First-principles data

Calculations on monoclinic La2AlN3 [C2/c, monoclinic] with r2SCAN shifted to the HSE06 gap yield a computed absorption onset relative to the band gap of 0.23 eV, a lowest photon energy with direct absorption coefficient α_dir ≥ 10 μm⁻¹ of 3.23 eV, an absorption coefficient at 589 nm from direct transitions of 0.00 per μm and an ideal solar cell efficiency η (thickness L = 0.5 μm, direct absorption) of 6.6 %.
Calculations on monoclinic SrYbI4 [P2/m, monoclinic] with r2SCAN shifted to the HSE06 gap + spin-orbit coupling yield a computed absorption onset relative to the band gap of 0.01 eV, a lowest photon energy with direct absorption coefficient α_dir ≥ 10 μm⁻¹ of 6.74 eV, an absorption coefficient at 589 nm from direct transitions of 0.00 per μm and an ideal solar cell efficiency η (thickness L = 0.5 μm, direct absorption) of 11.2 %.
With r2SCAN shifted to the HSE06 gap + spin-orbit coupling, we obtain for tetragonal RbPbBr2Cl [I4/mcm, tetragonal] a computed absorption onset relative to the band gap of 0.10 eV, a lowest photon energy with direct absorption coefficient α_dir ≥ 10 μm⁻¹ of 2.92 eV, an absorption coefficient at 589 nm from direct transitions of 2.1 per μm and an ideal solar cell efficiency η (thickness L = 0.5 μm, direct absorption) of 24.7 %.
With r2SCAN shifted to the HSE06 gap, we obtain for orthorhombic Sr2YBiCu2O7 [Ima2, orthorhombic] a computed absorption onset relative to the band gap of 0.02 eV, a lowest photon energy with direct absorption coefficient α_dir ≥ 10 μm⁻¹ of 2.68 eV, an absorption coefficient at 589 nm from direct transitions of 0.00 per μm and an ideal solar cell efficiency η (thickness L = 0.5 μm, direct absorption) of 18.3 %.